Crystal  Space group  System  Functional  Remark  Result
elemental silicon  -  Cr_i–Ga_Si  hybrid DFT (HSE06)  shallow levels aren't counted  most positive stable charge state 1 e; minimum stable charge 0 e
orthorhombic sodium iron trifluoride (100)  Pnma  11.3 Å thick film  HISS  -  net magnetization 0.80 μB/atom
SrTeO4  Pbcn  (010) surface  DFT (r2SCAN)  -  E_surf 0.68 J m-2
In2UCl4F2  C2/m  -  r2SCAN+rVV10 shifted to the HSE06 gap  -  refractive index at 589 nm at 45° to the c axis 1.87; refractive index for 589 nm light polarised parallel to the b-axis 1.97; refractive index for 589 nm light polarised at an angle of 36° to the a-axis 2.00
monoclinic BiInTe3  P2_1/m  -  r2SCAN shifted to the HSE06 gap + spin-orbit coupling  -  calculated absorption edge offset above Eg 0.26 eV; direct-transition absorption coefficient α(589 nm) 25 per μm; maximum theoretical PV efficiency for a 0.5-micrometer-thick absorber (direct absorption only) 6.6 %
tetragonal MgAg2GeS4  I-42m  -  DFT (PBEsol)  -  elastic-constant Debye temperature TD 242.9 K
Rb2Li2CeSe4  C2/m  -  r2SCAN+rVV10  -  a-axis hole effective mass 1.2 m_0; effective mass of holes in the b direction 2.6 m_0
monoclinic RbK2AcF6  C2/m  -  DFT (r2SCAN)  -  formation energy from the elements -3.48 eV per atom
cubic HfZn3  Pm-3m  -  DFT (r2SCAN)  -  net magnetization 0.00 μB/atom
Sr8Al11SbO24Se2  P-4  (111) surface  DFT (r2SCAN)  may be polar  E_surf 1.08 J m-2
tetragonal BeAl2SiN4  I-42m  H_i center  hybrid DFT (HSE06)  -  charge-state transition level (+1/−1) referenced to the VBM 3.67 eV; charge-state transition level (+1/−1) under the CBM 1.02 eV
B2 VRu  -  double counting: fixed, bands: r2scan, kelvin: 600  r2SCAN+DMFT at 600 K with a fixed double counting  -  magnetic-ion contribution to the states at the poorer edge of the DMFT gap (0 if there is no gap or a wide band sets it) 0.00 %
hexagonal La2O3  P-3m1  N on O's site next to Si on La's site  hybrid DFT (HSE06)  N_O–Si_La(+5) may not be converged  charge-state transition level (+5/+3) referenced to the VBM 1.73 eV; charge-state transition level (+5/+3) under the CBM 3.58 eV
CuCr3O8  C2/m  at 600 K  r2SCAN+U  -  phonon frequency below which 50% of the heat is carried 82 cm-1; phonon frequency below which 90% of the heat is carried 346 cm-1
cubic Mg4Co7P6  Im-3m  -  DFT (r2SCAN)  -  imaginary part of the dielectric constant due to interband transitions at 3 eV 14; imaginary part of the dielectric constant due to interband transitions at 5 eV 9.4
tetragonal SrNb4O6  P4/mmm  -  DFT (r2SCAN)  -  Sr 4d partial density of states at the Fermi level per eV per Sr atom 0.028; Nb 4d partial density of states at the Fermi level per eV per Nb atom 0.49; O 2p partial density of states at the Fermi level per eV per O atom 0.037